{"compound": "aluminum orthoniobate", "space_group": "P2/c", "method": "DFT (r2SCAN)", "second-order elastic constant C11 [GPa]": 365, "second-order elastic constant C12 [GPa]": 171, "second-order elastic constant C13 [GPa]": 176, "second-order elastic constant C22 [GPa]": 340, "second-order elastic constant C23 [GPa]": 116, "second-order elastic constant C33 [GPa]": 405}
{"compound": "HfZr3O8", "space_group": "P-1", "method": "DFT (r2SCAN)", "second-order elastic constant C45 [GPa]": 10.1, "second-order elastic constant C46 [GPa]": -0.6, "second-order elastic constant C56 [GPa]": 0.7}
{"compound": "C13H15Cl2NO2", "space_group": "P-1", "method": "r2SCAN+rVV10", "second-order elastic constant C11 [GPa]": 17.3, "second-order elastic constant C12 [GPa]": 8.8, "second-order elastic constant C13 [GPa]": 13.3, "second-order elastic constant C22 [GPa]": 24.9, "second-order elastic constant C23 [GPa]": 11.6, "second-order elastic constant C33 [GPa]": 24.2}
{"compound": "Ba3Pd2Pt7", "space_group": "R-3m", "method": "DFT (r2SCAN)", "second-order elastic constant C11 [GPa]": 196, "second-order elastic constant C12 [GPa]": 100, "second-order elastic constant C13 [GPa]": 90.8, "second-order elastic constant C33 [GPa]": 200, "second-order elastic constant C44 [GPa]": 49.2, "second-order elastic constant C14 [GPa]": 7.4}
{"compound": "C24H44Cu2O10", "space_group": "P-1", "method": "r2SCAN+rVV10", "second-order elastic constant C24 [GPa]": -2.0, "second-order elastic constant C25 [GPa]": -1.4, "second-order elastic constant C26 [GPa]": -0.5, "second-order elastic constant C34 [GPa]": -1.5, "second-order elastic constant C35 [GPa]": 0.6, "second-order elastic constant C36 [GPa]": -0.1}
{"compound": "Ba7Fe7F34", "space_group": "C2/m", "method": "r2SCAN+U", "second-order elastic constant C11 [GPa]": 98.8, "second-order elastic constant C12 [GPa]": 46.1, "second-order elastic constant C13 [GPa]": 38.1, "second-order elastic constant C22 [GPa]": 87.0, "second-order elastic constant C23 [GPa]": 37.2, "second-order elastic constant C33 [GPa]": 88.2}
{"compound": "perovskite CaZrS3", "space_group": "Pnma", "method": "DFT (r2SCAN)", "second-order elastic constant C44 [GPa]": 26.9, "second-order elastic constant C55 [GPa]": 47.5, "second-order elastic constant C66 [GPa]": 45.5}
{"compound": "Sc4Co7Ge6", "space_group": "Im-3m", "method": "DFT (r2SCAN)", "second-order elastic constant C11 [GPa]": 271, "second-order elastic constant C12 [GPa]": 79.3, "second-order elastic constant C44 [GPa]": 105}
{"compound": "MgSO4", "space_group": "Pnma", "method": "DFT (r2SCAN)", "second-order elastic constant C44 [GPa]": 41.7, "second-order elastic constant C55 [GPa]": 55.0, "second-order elastic constant C66 [GPa]": 58.1}
{"compound": "Pt3AuB", "space_group": "C2/m", "method": "DFT (r2SCAN)", "second-order elastic constant C46 [GPa]": -2.4}
{"compound": "MnTi4S8", "space_group": "C2/m", "method": "DFT (r2SCAN)", "second-order elastic constant C44 [GPa]": 59.5, "second-order elastic constant C55 [GPa]": 31.3, "second-order elastic constant C66 [GPa]": 22.9, "second-order elastic constant C15 [GPa]": -2.2, "second-order elastic constant C25 [GPa]": 3.1, "second-order elastic constant C35 [GPa]": -22.3}
{"compound": "CaZr4S8", "space_group": "C2/m", "method": "DFT (r2SCAN)", "second-order elastic constant C46 [GPa]": -0.6}
{"compound": "Sr2HgF6", "space_group": "Immm", "method": "DFT (r2SCAN)", "second-order elastic constant C44 [GPa]": 22.9, "second-order elastic constant C55 [GPa]": 37.4, "second-order elastic constant C66 [GPa]": 13.2}
{"compound": "Ba5PbS6", "space_group": "C2/m", "method": "r2SCAN+rVV10", "second-order elastic constant C11 [GPa]": 81.7, "second-order elastic constant C12 [GPa]": 27.0, "second-order elastic constant C13 [GPa]": 36.7, "second-order elastic constant C22 [GPa]": 81.5, "second-order elastic constant C23 [GPa]": 36.7, "second-order elastic constant C33 [GPa]": 72.0}
{"compound": "BaCuSb2", "space_group": "Cmcm", "method": "r2SCAN+rVV10", "second-order elastic constant C44 [GPa]": 23.8, "second-order elastic constant C55 [GPa]": 18.6, "second-order elastic constant C66 [GPa]": 38.4}
{"compound": "La7IrPt4", "space_group": "Cm", "method": "DFT (r2SCAN)", "second-order elastic constant C11 [GPa]": 88.3, "second-order elastic constant C12 [GPa]": 50.6, "second-order elastic constant C13 [GPa]": 41.6, "second-order elastic constant C22 [GPa]": 94.0, "second-order elastic constant C23 [GPa]": 39.2, "second-order elastic constant C33 [GPa]": 81.2}
{"compound": "Zr3RhS", "space_group": "Cmcm", "method": "DFT (r2SCAN)", "second-order elastic constant C11 [GPa]": 224, "second-order elastic constant C12 [GPa]": 112, "second-order elastic constant C13 [GPa]": 89.4, "second-order elastic constant C22 [GPa]": 183, "second-order elastic constant C23 [GPa]": 98.4, "second-order elastic constant C33 [GPa]": 238}
{"compound": "Mg3Cr4(PO4)6", "space_group": "P-1", "method": "r2SCAN+U", "second-order elastic constant C24 [GPa]": 13.0, "second-order elastic constant C25 [GPa]": -7.8, "second-order elastic constant C26 [GPa]": -4.9, "second-order elastic constant C34 [GPa]": -2.1, "second-order elastic constant C35 [GPa]": -7.0, "second-order elastic constant C36 [GPa]": -3.5}
{"compound": "La5ScZn6", "space_group": "Immm", "method": "DFT (r2SCAN)", "second-order elastic constant C11 [GPa]": 88.8, "second-order elastic constant C12 [GPa]": 40.3, "second-order elastic constant C13 [GPa]": 22.6, "second-order elastic constant C22 [GPa]": 73.7, "second-order elastic constant C23 [GPa]": 41.3, "second-order elastic constant C33 [GPa]": 84.4}
{"compound": "LaNiP", "space_group": "P63/mmc", "method": "DFT (r2SCAN)", "second-order elastic constant C11 [GPa]": 186, "second-order elastic constant C12 [GPa]": 83.1, "second-order elastic constant C13 [GPa]": 82.8, "second-order elastic constant C33 [GPa]": 149, "second-order elastic constant C44 [GPa]": 50.3}
{"compound": "MgNi2O4", "space_group": "Cm", "method": "r2SCAN+U", "second-order elastic constant C46 [GPa]": 14.9}
{"compound": "HfTi3Bi2As2", "space_group": "P3m1", "method": "DFT (r2SCAN)", "second-order elastic constant C11 [GPa]": 163, "second-order elastic constant C12 [GPa]": 69.1, "second-order elastic constant C13 [GPa]": 80.9, "second-order elastic constant C33 [GPa]": 168, "second-order elastic constant C44 [GPa]": 96.2, "second-order elastic constant C14 [GPa]": -2.9}
{"compound": "CdZnSe2", "space_group": "Pmn21", "method": "r2SCAN+rVV10 and r2SCAN", "second-order elastic constant C44 [GPa]": 17.7, "second-order elastic constant C55 [GPa]": 16.7, "second-order elastic constant C66 [GPa]": 19.0}
{"compound": "AgMnF6", "space_group": "P-1", "method": "r2SCAN+U", "second-order elastic constant C45 [GPa]": 3.9, "second-order elastic constant C46 [GPa]": 10.2, "second-order elastic constant C56 [GPa]": 13.1}